First-principles data

## Os2PO5 (#141)
WC results
mean density of states in a window of roughly ±0.4 eV centred on EF: 0.120 states/eV per atom

## BaAgInP2 (#12), V_Ba (q = 0) center, 30 atoms per supercell, pure elements as reference
TPSS results
remark: doubtful: it includes the strain energy of another functional's geometry
formation energy E_f: 3.79 eV

## Gd2Co2Br (#187)
r2SCAN meta-GGA results
mean Bader effective charge QB of Gd: 1.43 e
mean Bader effective charge QB of Co: -0.99 e
mean Bader effective charge QB of Br: -0.87 e

## CsK2Na3Br6 (#12)
HSE06 hybrid DFT results
theoretical direct gap Eg^dir: 5.35 eV
theoretical E_gap with SO coupling: 5.20 eV
theoretical min. direct gap (incl. SOC): 5.20 eV